Calculations on MgNbNi$_4$ in No. 216 with r2SCAN meta-GGA yield a hull distance of 51 meV/atom, a cohesive energy per atom of 4.64 eV atom⁻¹, a density of states at the Fermi energy of 0.81 per eV per atom, a bare Sommerfeld coefficient of 11.46 mJ/(mol K²) and a theoretical density of 7.75 g/cm^3.
Calculations on CuUO$_4$ in No. 14 with r2SCAN meta-GGA yield a S$_{vib}$(50 K) of 10.8 J/(mol K), a S$_{vib}$(100 K) of 37.8 J/(mol K), a S$_{vib}$(200 K) of 91.8 J/(mol K), a S$_{vib}$(298 K) of 136.2 J/(mol K), a S$_{vib}$(600 K) of 228.0 J/(mol K) and a S$_{vib}$(1000 K) of 301.8 J/(mol K).
With PBEsol+DMFT, we obtain for NiIr$_2$ in No. 164 an electronic specific heat coefficient of 10.455 mJ/(mol K²).
With r2SCAN meta-GGA, we obtain for CaMgCu10 in Pmmm a hull distance of 28 meV/atom, a cohesive energy per atom of 3.62 eV atom⁻¹, a density of states at the Fermi energy of 0.31 per eV per atom, a bare Sommerfeld coefficient of 8.8 mJ/(mol K²) and a theoretical density of 6.85 g/cm^3.
Calculations on LiOsF$_6$ in No. 148 with r2SCAN meta-GGA yield a Cv (T = 50 K) of 34.4 J/(mol K), a Cv (T = 100 K) of 79.2 J/(mol K), a Cv (T = 200 K) of 133.6 J/(mol K), a Cv (T = 298 K) of 160.0 J/(mol K), a Cv (T = 600 K) of 187.2 J/(mol K) and a Cv (T = 1000 K) of 195.2 J/(mol K).
With GGA-PBEsol, we obtain for BaCuAs in P-6m2 a S at 298.15 K of 122.73 J/(mol K).
Calculations on ScIrCuAl in F-43m with r2SCAN meta-GGA yield a hull distance of 70 meV/atom, a cohesive energy per atom of 5.38 eV atom⁻¹, a density of states at the Fermi energy of 0.53 per eV per atom, a bare Sommerfeld coefficient of 5.00 mJ/(mol K²), a theoretical density of 9.12 g/cm^3 and an E$_{form}$ (SOC) of -0.715 eV atom⁻¹.
With r²SCAN+rVV10, we obtain for Zn$_{26.2}$In$_{19}$O$_{54.8}$ glass (remark: a learned potential made the glass) a S$_{vib}$ at T = 300 K of 2.79 k_B per atom and an energy of zero-point motion of 58.0 meV/atom.